DFT results

Within r2SCAN meta-GGA, a LaPt2B2C(112) slab (I4/mmm, #139) is found to have a work function of 3.7 eV.

a Zr2PtCu(110) slab (P4/mmm, #123) (film thickness 4.7 Å) was studied in DFT (PBEsol), where its work function equals 3.8 eV.